Calculated properties

r2SCAN meta-GGA run on Ca2LaMn2O7 (space group Cmcm) finished: conventional cell volume = 565.9 Å³, number of formula units Z = 4
r2SCAN meta-GGA run on ZnGaPS (space group Pmm2) finished: conventional cell volume (4 atoms) = 80.32 Å³
HSE06 hybrid DFT run on Zr2AuZn (space group Cmmm) finished: conventional cell volume = 152.6 Å³, number of atoms in the cell = 8, volume per atom = 19.08 Å³
Stillinger-Weber (force field) run on zinc blende cadmium selenide finished: conventional cell volume = 221.5 Å³, number of atoms in the cell = 8